Q: What does DFT (r2SCAN) give for NiBaN (Pnma)?
A: The elastic tensor component C44 is 31.0 GPa, the elastic tensor component C55 is 28.6 GPa and the elastic tensor component C66 is 27.5 GPa.

Task: estimate the r2SCAN+U result for Ni3CuCsO8 (P63/mmc).
Answer: incompressibility 58 GPa

Q: What does DFT (r2SCAN) give for N-YAM (Y4Si2O7N2)?
A: The mass per unit volume is 4.56 g/cm^3, the formation energy with respect to competing phases is 15 meV/atom and the atomisation energy per atom is 6.87 eV/atom.

Q: What does DFT (r2SCAN) give for MgSc3C4 (Immm)?
A: The elastic tensor component C11 is 242 GPa, the elastic tensor component C12 is 66.7 GPa, the elastic tensor component C13 is 75.1 GPa, the elastic tensor component C22 is 379 GPa, the elastic tensor component C23 is 49.6 GPa and the elastic tensor component C33 is 327 GPa.